PET-OMat-S (machine-learned potential) predicts that LaCoIn5 (P4/mmm) has a unit cell volume of 168.0 Å³ and a number of atoms in the cell of 7.
r2SCAN gives Y4N2Te3 (P21/c) a unit cell volume of 942.8 Å³, a number of atoms in the cell of 36 and a volume per atom of 26.19 Å³.
PBEsol gives Cs2Au2TiS4 (C222) a unit cell volume (Z = 2) of 470.4 Å³ and a volume per atom of 26.13 Å³.
r2SCAN+U+rVV10 gives Co2(PO4)F (I41/amd) a unit cell volume of 361.3 Å³, a number of atoms in the cell of 32 and a volume per atom of 11.29 Å³.
PBE gives Co3Rh4Ga (Im-3m) a unit cell volume (Z = 2) of 212.2 Å³.
r2SCAN predicts that Ti3Ta2C4 (C2/m) has a unit cell volume (Z = 2) of 208.1 Å³.
revTPSS predicts that wurtzite gallium monoarsenide (P6_3mc) has a unit cell volume of 91.18 Å³ and a number of formula units Z of 2.
PBEsol gives anti-CdI2-type dititanium monoxide a unit cell volume (Z = 1) of 35.72 Å³.